Sc2AsI2 (space group R-3m) / optB86b-vdW / volume of the unit cell (hexagonal axes, 15 atoms) 410.6 Å³
Sc5Zn4Al (space group P4/mmm, No. 123) / PBEsol / volume of the unit cell 181.5 Å³ / number of atoms in the cell 10